Computed values

compound & space group & case & method & result \\
\hline
Cu6InSn & Fm-3m & - & DFT (PBEsol) & lowest ω_opt(Γ) (< 0 if imaginary) 75.90 cm⁻¹; λ 0.291; mean free path of electrons at 300 K 15.29 nm \\
AlB3N4 & No. 115 & - & DFT (r2SCAN) & lowest ω_opt(Γ) (< 0 if imaginary) 295.8 cm⁻¹; average κL at 300 K 227.8 W/m·K; κph(300 K) perpendicular to the c axis 265.7 W/m·K; lattice thermal conductivity parallel to c (300 K) 152.0 W/m·K; directionally averaged lattice thermal conductivity at 300 K without isotope scattering 255.6 W/m·K \\
O6Pb2SbY & No. 12 & +1.5% shear strain between [001] and [010] & hybrid DFT (HSE06) & lowest ω_opt(Γ) (< 0 if imaginary) -52.44 cm⁻¹ \\
Cl4InK2Rb & No. 10 & -1.5% biaxial strain in the (001) plane & DFT (PBEsol) & lowest ω_opt(Γ) (< 0 if imaginary) 37.81 cm⁻¹; one-third of the trace of the high-frequency dielectric tensor 2.949; directionally averaged long-wavelength refractive index 1.717 \\
AlGaI6Sn & No. 146 & +1% uniaxial strain along [1-100], other dimensions held & PET-OMat-S+D3(BJ) (machine-learned potential) & lowest ω_opt(Γ) (< 0 if imaginary) 23.10 cm⁻¹ \\
HfS4Sr2 & No. 55 & - & DFT (r2SCAN) & lowest ω_opt(Γ) (< 0 if imaginary) 19.54 cm⁻¹; one-third of the trace of the high-frequency dielectric tensor 5.389; directionally averaged long-wavelength refractive index 2.321 \\
CuPd2Sn4 & No. 166 & - & hybrid DFT (HSE06) & lowest ω_opt(Γ) (< 0 if imaginary) 51.41 cm⁻¹ \\
HfTi2Zn & No. 139 & - & PET-OMat-S (machine-learned potential) & lowest ω_opt(Γ) (< 0 if imaginary) 124.3 cm⁻¹ \\
BeMg2Se3 & No. 9 & on the lattice of Mg2BeS3 & DFT (r2SCAN) & lowest ω_opt(Γ) (< 0 if imaginary) 52.08 cm⁻¹ \\
Cl6GeKLi & No. 216 & - & vdW-DF & lowest ω_opt(Γ) (< 0 if imaginary) -172.1 cm⁻¹ \\
Al3CuTi2 & No. 166 & - & DFT (r2SCAN) & lowest ω_opt(Γ) (< 0 if imaginary) 124.0 cm⁻¹ \\
Be4IrTl & No. 216 & - & PET-OMAD-S (machine-learned potential) & lowest ω_opt(Γ) (< 0 if imaginary) 137.0 cm⁻¹ \\
CoCrNb & No. 74 & at 12 GPa & DFT (r2SCAN) & lowest ω_opt(Γ) (< 0 if imaginary) 129.7 cm⁻¹ \\
rock-salt CCr & - & +0.8% biaxial strain in the (110) plane & DFT (PBEsol) & lowest ω_opt(Γ) (< 0 if imaginary) 461.8 cm⁻¹ \\
B19 MoRh & - & +2.4% uniaxial strain along [010] & PET-OMAD-S (machine-learned potential) & lowest ω_opt(Γ) (< 0 if imaginary) 97.13 cm⁻¹ \\
SnSi4Ge2C & Pm & +2% biaxial strain in the (001) plane & hybrid DFT (HSE06) & lowest ω_opt(Γ) (< 0 if imaginary) 59.23 cm⁻¹ \\
Ga3In3S3SeTe2 & No. 157 & - & r2SCAN+D3(BJ) & lowest ω_opt(Γ) (< 0 if imaginary) 48.55 cm⁻¹ \\
HfSb2 & No. 140 & - & hybrid DFT (HSE06) & lowest ω_opt(Γ) (< 0 if imaginary) 52.65 cm⁻¹ \\
As2In7Sb5 & No. 160 & -0.75% uniaxial strain along [11-20] & DFT (PBEsol) & lowest ω_opt(Γ) (< 0 if imaginary) 19.97 cm⁻¹ \\
Ag2PbSe2 & No. 139 & - & PET-OMat-S (machine-learned potential) & lowest ω_opt(Γ) (< 0 if imaginary) -50.27 cm⁻¹ \\
ZrPtSSe3 & P3m1 & - & r2SCAN+D3(BJ) & lowest ω_opt(Γ) (< 0 if imaginary) 27.00 cm⁻¹ \\
ZrNi4Au & F-43m & - & DFT (PBEsol) & lowest ω_opt(Γ) (< 0 if imaginary) 125.8 cm⁻¹ \\
Cd2MgO4Zn & No. 160 & - & DFT (PBEsol) & lowest ω_opt(Γ) (< 0 if imaginary) 30.88 cm⁻¹ \\
BMg3N3 & No. 123 & - & DFT (r2SCAN) & lowest ω_opt(Γ) (< 0 if imaginary) 152.2 cm⁻¹; average κL at 300 K 17.07 W/m·K; κph(300 K) perpendicular to the c axis 18.77 W/m·K; lattice thermal conductivity parallel to c (300 K) 13.66 W/m·K; directionally averaged lattice thermal conductivity at 300 K without isotope scattering 17.60 W/m·K \\
CdCl2 & No. 136 & - & DFT (PBEsol) & lowest ω_opt(Γ) (< 0 if imaginary) -31.59 cm⁻¹ \\
S3SeSn2 & No. 46 & -2% biaxial strain in the (001) plane & DFT (PBEsol) & lowest ω_opt(Γ) (< 0 if imaginary) 51.16 cm⁻¹; average κL at 300 K 5.096 W/m·K; directionally averaged lattice thermal conductivity at 300 K without isotope scattering 5.170 W/m·K \\
Cd5Se3Te2 & R3m & - & MACE-MPA-0 (machine-learned potential) & lowest ω_opt(Γ) (< 0 if imaginary) 21.78 cm⁻¹ \\
SeTeZn2 & No. 156 & - & PET-MAD-S 1.6 (machine-learned potential) & lowest ω_opt(Γ) (< 0 if imaginary) 29.88 cm⁻¹ \\
InNi2Sb & No. 187 & - & DFT (PBEsol) & lowest ω_opt(Γ) (< 0 if imaginary) 136.3 cm⁻¹; ρph(300 K) in the ab plane 5.550 μΩ-cm; e-ph resistivity at 300 K (I ∥ c) 18.36 μΩ-cm; λ 0.259; mean free path of electrons at 300 K 13.16 nm \\
CuGdO2 & No. 194 & -3% biaxial strain in the (0001) plane & hybrid DFT (HSE06) & lowest ω_opt(Γ) (< 0 if imaginary) 31.33 cm⁻¹ \\
AgCuGe2La2 & No. 187 & - & DFT (PBEsol) & lowest ω_opt(Γ) (< 0 if imaginary) -56.65 cm⁻¹ \\
HgSe3TeZn3 & No. 160 & - & DFT (PBEsol) & lowest ω_opt(Γ) (< 0 if imaginary) 24.20 cm⁻¹ \\